Computed values

With r2SCAN+rVV10 with HSE06 band edges, we obtain for a H<sub>i</sub> center in ordered BaSe<sub>0.5</sub>S<sub>0.5</sub> [R-3m] (at the allowed chemical potentials that minimize its formation energy) a formation energy with Fermi level at valence band top (charge +1) of -0.06 eV and a formation energy with Fermi level at valence band top (charge -1) of 3.58 eV.
With r2SCAN with HSE06 band edges, we obtain for a Va<sub>S</sub> center in Cu<sub>2</sub>InAlS<sub>4</sub> [I-42m] (at the allowed chemical potentials that minimize its formation energy) (remark: further charges may be stable) a formation energy with Fermi level at valence band top (charge 0) of 1.73 eV.
With r2SCAN with HSE06 band edges, we obtain for a S<sub>F</sub> center in ordered Sr<sub>0.5</sub>Ca<sub>0.5</sub>F<sub>2</sub> [R-3m] (6c position, (x, y, z) = (0, 0, 0.13), growth chemical potentials minimizing the defect's E<sub>form</sub>) (remark: further charges may be stable) a formation energy with Fermi level at valence band top (charge +3) of -5.55 eV, a formation energy with Fermi level at valence band top (charge +2) of -3.51 eV, a formation energy with Fermi level at valence band top (charge 0) of 3.04 eV and a formation energy with Fermi level at valence band top (charge -1) of 7.89 eV.
With r2SCAN with HSE06 band edges, we obtain for a F<sub>i</sub> center in rutile MgF<sub>2</sub> [P4<sub>2</sub>/mnm] (at the allowed chemical potentials that minimize its formation energy) a formation energy with Fermi level at valence band top (charge +1) of 1.80 eV, a formation energy with Fermi level at valence band top (charge 0) of 2.60 eV and a formation energy with Fermi level at valence band top (charge -1) of 5.76 eV.
With r2SCAN with HSE06 band edges, we obtain for a La<sub>Sr</sub> center in Sr<sub>2</sub>YAg<sub>5</sub>S<sub>6</sub> [C2/m] (at the allowed chemical potentials that minimize its formation energy) (remark: further charges may be stable) a formation energy with Fermi level at valence band top (charge +1) of -0.62 eV.
With r2SCAN with HSE06 band edges, we obtain for a Va<sub>Ta</sub> center in BiTa<sub>7</sub>O<sub>19</sub> [P-6c2] (2c (1/3, 2/3, 0), at the chemical potentials most favorable to the defect) a formation energy with Fermi level at valence band top (charge +3) of 4.58 eV, a formation energy with Fermi level at valence band top (charge 0) of 7.34 eV, a formation energy with Fermi level at valence band top (charge -1) of 8.60 eV and a formation energy with Fermi level at valence band top (charge -5) of 15.09 eV.
With r2SCAN with HSE06 band edges, we obtain for La vacancy in La3BiO6 [R-3] (in the growth that favours it most) (remark: further charges may be stable) a formation energy with Fermi level at valence band top (charge -2) of 3.02 eV and a formation energy with Fermi level at valence band top (charge -3) of 4.16 eV.
With r2SCAN with HSE06 band edges, we obtain for an Al<sub>Ga</sub> center in ordered Ga<sub>1.75</sub>Al<sub>0.25</sub>O<sub>3</sub> [P-1] (2i site at (0.09, 0.09, 0.7), under the growth conditions most favorable for the defect) a formation energy with Fermi level at valence band top (charge 0) of 0.00 eV.
With r2SCAN with HSE06 band edges, we obtain for C on P's site in BeGeP2 [I-42d] (in the growth that favours it most) a formation energy with Fermi level at valence band top (charge 0) of 2.64 eV and a formation energy with Fermi level at valence band top (charge -1) of 2.70 eV.
Calculations on a Va<sub>Cd</sub> center in wurtz-stannite AgCd<sub>2</sub>GaS<sub>4</sub> (at the allowed chemical potentials that minimize its formation energy) with r2SCAN with HSE06 band edges (remark: further charges may be stable) yield a formation energy with Fermi level at valence band top (charge +4) of 1.90 eV, a formation energy with Fermi level at valence band top (charge +2) of 1.44 eV, a formation energy with Fermi level at valence band top (charge +1) of 2.08 eV, a formation energy with Fermi level at valence band top (charge -1) of 2.81 eV and a formation energy with Fermi level at valence band top (charge -2) of 3.85 eV.
With r2SCAN with HSE06 band edges, we obtain for a H<sub>i</sub> center in Tb<sub>3</sub>CuSiSe<sub>7</sub> [P6<sub>3</sub>] (at the allowed chemical potentials that minimize its formation energy) (remark: further charges may be stable) a formation energy with Fermi level at valence band top (charge +1) of 0.96 eV and a formation energy with Fermi level at valence band top (charge -1) of 2.96 eV.
Calculations on a N<sub>O</sub> center in monoclinic HfMo<sub>2</sub>O<sub>8</sub> [C2/c] (Wyckoff site 8f, x = 0.13, y = 0.46, z = 0.66, optimal growth conditions for forming this defect) with r2SCAN with HSE06 band edges yield a formation energy with Fermi level at valence band top (charge +3) of -1.17 eV, a formation energy with Fermi level at valence band top (charge +2) of 0.20 eV and a formation energy with Fermi level at valence band top (charge -1) of 6.24 eV.
Calculations on a B<sub>Si</sub> center in 6H-SiC [P6<sub>3</sub>mc] (2b position, (x, y, z) = (1/3, 2/3, 0.17), growth chemical potentials giving the defect its lowest E<sub>form</sub>) with r2SCAN with HSE06 band edges (remark: further charges may be stable) yield a formation energy with Fermi level at valence band top (charge 0) of 2.56 eV and a formation energy with Fermi level at valence band top (charge -1) of 2.98 eV.
With r2SCAN with HSE06 band edges, we obtain for N on O's site in MgZn3O4 [Cm] (site 2a at 0.31 0 0.3, in the growth that favours it most) a formation energy with Fermi level at valence band top (charge +2) of 2.06 eV, a formation energy with Fermi level at valence band top (charge +1) of 1.50 eV, a formation energy with Fermi level at valence band top (charge 0) of 2.39 eV and a formation energy with Fermi level at valence band top (charge -1) of 4.22 eV.
Calculations on a Va<sub>Se</sub> center in Mg<sub>2</sub>HgCdSe<sub>4</sub> [I-42m] (at the allowed chemical potentials that minimize its formation energy) with r2SCAN+rVV10 with HSE06 band edges (remark: further charges may be stable) yield a formation energy with Fermi level at valence band top (charge +2) of 0.26 eV and a formation energy with Fermi level at valence band top (charge 0) of 2.07 eV.
With r2SCAN with HSE06 band edges, we obtain for a Va<sub>Sn</sub> center in NASICON-type RbSn<sub>2</sub>(PO<sub>4</sub>)<sub>3</sub> (6c position, (x, y, z) = (0, 0, 0.34), growth chemical potentials minimizing the defect's E<sub>form</sub>) a formation energy with Fermi level at valence band top (charge +1) of 6.75 eV, a formation energy with Fermi level at valence band top (charge 0) of 8.60 eV, a formation energy with Fermi level at valence band top (charge -2) of 13.98 eV, a formation energy with Fermi level at valence band top (charge -3) of 16.29 eV and a formation energy with Fermi level at valence band top (charge -4) of 20.79 eV.